According to r2SCAN+rVV10, monoclinic CaLa₃Y₂Se₆ (space group C2/m) has an electronic density of states at the Fermi level N(E_F) of 0.46 per eV per atom.

At the r²SCAN level, amorphous ZnMgO (Zn fraction 0.8) in contact with GaN (remark: a learned potential made the glass) shows an insulator mass density ρ of 4.860 g/cm^3 and an ion-clamped dielectric constant of the insulator of 3.910.

According to r²SCAN, tetragonal La₅Al₂Sb (space group I4/mcm) has a net spin moment with SOC of 0.93 μB per formula unit.

According to r²SCAN, monoclinic Cu₂ZnGeO₄ (space group C2/m) has a shear modulus of elasticity of 56 GPa and a Young's modulus of elasticity of 149 GPa.